With HSE06, we obtain for ordered MgSn0.5Ge0.5O3 (space group C2/m, #12) (remark: doubtful: it includes the strain energy of another functional's geometry) a mixing enthalpy with respect to Cmcm MgGeO3 and Cmcm MgSnO3 of 11.93 meV atom⁻¹.

With r2SCAN, we obtain for LaRhPdSn2 intermetallic (space group P4/nmm, #129) a Drude plasma frequency of 4.02 eV, a root-mean-square Fermi velocity of 5.28 ×10⁵ m/s, a ρλ of 16.8 ×10⁻¹⁶ Ω m², a ħω_p,min of 2.99 eV, a largest intraband plasma frequency of 4.45 eV and an electrical resistivity times electron mean free path (ρ·λ) for transport along the best axis of 13.6 ×10⁻¹⁶ Ω m².